Task: estimate the r2SCAN0 result for NaYTe4O10 [#133].
Answer: unit cell volume 1065 Å³, number of atoms in the cell 64 and volume per atom 16.64 Å³